Calculated properties

r2SCAN+rVV10 predicts that C9H14N4O (P-1) has a pressure coefficient of the band gap dE_g/dP of -90.3 meV/GPa, a calculated band gap volume deformation potential of 1.15 eV, a calculated hydrostatic deformation potential of the lowest direct gap (dE/d ln V) of 1.14 eV and a bulk modulus (K) of 12.8 GPa.

r2SCAN meta-GGA predicts that Mg2InCr3S8 (R-3m) has a ΔE to next VB (same spin) of 0.00 eV.

r2SCAN meta-GGA predicts that Sr4Au3Ge (Pmm2) has an average QTAIM atomic volume of Sr of 21.2 Å^3, an average QTAIM atomic volume of Au of 37.9 Å^3 and an average QTAIM atomic volume of Ge of 37.3 Å^3.

r2SCAN with HSE06 band edges gives an oxygen-on-chlorine antisite defect in Ca(OH)Cl (P6$_3$mc, no. 186) an E$_{ZPL}$ (electron capture, initial charge 0) of 4.55 eV, a structural relaxation energy after a defect of charge 0 captures an electron of 1.72 eV and a free-to-bound emission peak (radiative electron capture, initial q = 0) of 2.83 eV.

r2SCAN+rVV10 with HSE06 band edges gives a substitutional lithium impurity at the cadmium site in CsHoCdTe$_3$ (Cmcm, no. 63) (at the chemical potential limit most favorable to the defect) a defect formation energy E^f for a mid-gap Fermi level of -0.35 eV.

r2SCAN+U predicts that V(BF$_4$)$_2$ (C2/c, no. 15) has a Pugh's ratio B/G of 1.52, a longitudinal acoustic velocity of 3.35 km s⁻¹, a transverse wave speed c$_T$ of 1.98 km s⁻¹, a Debye-averaged speed of sound of 2.19 km s⁻¹, a Debye temperature T$_D$ of 271 K and a minimum lattice thermal conductivity of 0.70 W/m·K.

r2SCAN meta-GGA predicts that a substitutional niobium impurity at the tantalum site (15-fold site) in Ta$_4$Cr$_3$ (Cmmm, no. 65) (site fraction 1/16) has a near-Fermi-level density of states (DOS, window half-width ≈ 0.4 eV) of 0.766 states/eV per atom.

r2SCAN meta-GGA predicts that Ta3NbZn8 (P3m1) has an electric field gradient (EFG) V$_{zz}$ at niobium nuclei of -1.08 ×10²¹ V/m², an asymmetry parameter of the electric field gradient at Nb of 0.00, a magnitude of e²qQ/h at the Nb site of 8.33 MHz and a highest-frequency Nb NQR line of 1.39 MHz.